Simulation summary

* zinc-blende BiGa in F-43m: Meep, on r2SCAN+rVV10 polarization contrast ratio of the wire grid at a wavelength of 365 nm 49.9 dB, TM transmittance of the wire grid at 365 nm 59 %
* ScHgCsTe3 in Cmcm: r2SCAN+rVV10 abs(CQ) for Sc 12.7 MHz, maximum scandium nuclear quadrupole resonance (NQR) frequency 2.72 MHz
* Lu3NbO7 in P-1, holes: r2SCAN + spin-orbit coupling thermoelectric power at 900 K and a carrier density of 1e+18 cm⁻³ 800 μV K⁻¹, thermoelectric power at 900 K and a carrier density of 1e+19 cm⁻³ 602 μV K⁻¹, thermoelectric power at 900 K and a carrier density of 1e+20 cm⁻³ 404 μV K⁻¹, thermoelectric power at 900 K and a carrier density of 1e+21 cm⁻³ 208 μV K⁻¹
* NbSc2Ge2 in P4/mbm: r2SCAN NN Ge–Ge separation 2.60 Å, dNN(Sc–Ge) 2.73 Å, dNN(Nb–Ge) 2.74 Å